tetragonal K₂Cd₂SnP (potassium cadmium tin phosphide) (P4/nmm, No. 129); DFT (r2SCAN); volume of the conventional unit cell (Z = 2): 345.4 Å³
MgPd5AlGa (I4mm); DFT (r2SCAN); volume of the conventional unit cell: 236.6 Å³; number of formula units Z: 2
tetragonal Na₂CuSiO₄ (P4₂/m, No. 84); DFT (r2SCAN); volume of the conventional unit cell: 197.4 Å³; number of atoms in the cell: 16; volume per atom: 12.34 Å³
monoclinic Ti₂MoIrSi₄ (titanium molybdenum iridium silicide) (Pm, No. 6); DFT-PBE; volume of the conventional unit cell (Z = 1): 115.6 Å³
rutile NbO₂; DFT-PBEsol; volume of the conventional unit cell (Z = 2): 69.55 Å³; volume per atom: 11.59 Å³
NaCrSe2 (P-3m1); DFT-PBEsol; volume of the conventional unit cell (4 atoms): 81.07 Å³
HfZrTi2O8 (Cm); DFT (r2SCAN); volume of the conventional unit cell: 308.4 Å³; number of formula units Z: 2
vacancy-ordered double perovskite Cs₂RhCl₆; r²SCAN+rVV10; volume of the conventional unit cell (36 atoms): 1028 Å³
rhombohedral Ta₂Nb₅Co₆ intermetallic (R3̄m, No. 166); DFT-PBEsol; volume of the conventional unit cell (hexagonal axes, 39 atoms): 540.3 Å³
rhombohedral Sc₂InGaSe₆ (scandium indium gallium selenide) (R3, No. 146); vdW-DF-cx; volume of the conventional unit cell (hexagonal axes): 722.8 Å³; number of atoms in the cell: 30
tetragonal RhSn₄ intermetallic (I4₁/acd, No. 142); PET-MAD-S 1.6 (machine-learned potential); volume of the conventional unit cell (40 atoms): 931.9 Å³; volume per atom: 23.30 Å³
tetragonal Mg₄Sc₅Ni intermetallic (P4/mmm, No. 123); hybrid DFT (HSE06); volume of the conventional unit cell: 219.5 Å³; number of atoms in the cell: 10
YNb3O6 (P-1); DFT (r2SCAN); volume of the conventional unit cell (20 atoms): 259.0 Å³
monoclinic Cu₂HfSSe₂ (C2/m, No. 12); DFT (r2SCAN); volume of the conventional unit cell: 485.2 Å³; number of atoms in the cell: 24
Ga2S3 (Imm2); DFT (r2SCAN); volume of the conventional unit cell (10 atoms): 219.7 Å³
orthorhombic CsPbBr₂Cl (Cmc2₁, No. 36); DFT (r2SCAN); volume of the conventional unit cell: 741.8 Å³; number of atoms in the cell: 20